Computed values

compound; space group; system; method; volume-normalized absorption cross-section of a small spherical particle in water, averaged over λ = 400–700 nm [μm² per μm³]; volume-normalized absorption cross-section of a small spherical particle in water, averaged over λ = 700–1350 nm [μm² per μm³]; ⟨ε2^inter⟩ (λ = 800–2500 nm)
Mg2In; I4/mmm; wavelength: 633, thickness: 10; PBEsol; 4.7; 1.3; 46.0